compound, symmetry, system, method, electron work function [eV]
Cr3Si4(110) surface, I4/mmm, t_film = 10.7 Å, GGA-PBEsol, 4.54
La3AgZn2(100) surface, P4/mmm, terminated by 3 La over AgZn2, r2SCAN meta-GGA, 2.96